DFT results

Compound	Space group	Theory	Cell volume (36 atoms) [Å³]
Y6In2O	Fm-3m	vdW-DF2	960.9